DFT results

DFT-r2SCAN run on BiMg2InO6 (bismuth magnesium indium oxide) (R3) finished: hole polaron coupling constant α = 3.6, dimensionless Fröhlich coupling strength for conduction electrons = 1.1
DFT-r2SCAN run on CuInGa4Se8 (copper indium gallium selenide) (P-42m) finished: hole polaron coupling constant α = 1.1, dimensionless Fröhlich coupling strength for conduction electrons = 0.31
DFT-r2SCAN run on rhombohedral S2W finished: hole polaron coupling constant α = 0.0026, dimensionless Fröhlich coupling strength for conduction electrons = 0.0024
DFT-r2SCAN run on Cd4SeTe3 (P-43m) finished: hole polaron coupling constant α = 0.78, dimensionless Fröhlich coupling strength for conduction electrons = 0.31
DFT-r2SCAN run on BaSb2O6 (P-31m) finished: hole polaron coupling constant α = 6.5, dimensionless Fröhlich coupling strength for conduction electrons = 2.4